First-principles data

Formula, Space group, Theory, Offset of the lowest direct gap above the band gap computed with DD-r²SCANH [eV]
CaY2BeO5, Pnma, DD-r2SCANH with spin-orbit coupling, 0.00
CsTe2O6, R-3m, DD-r2SCANH with spin-orbit coupling, 0.00
In2Zn3As2Se2S, Imm2, DD-r2SCANH with spin-orbit coupling, 0.02
2H-TaNaS2, -, DD-r2SCANH with spin-orbit coupling, 0.86
US2O9, P-1, DD-r2SCANH with spin-orbit coupling, 0.00
CuLaOS, P4/nmm, DD-r2SCANH with spin-orbit coupling, 0.00
Ga2BiAsO6, R3, DD-r2SCANH with spin-orbit coupling, 0.06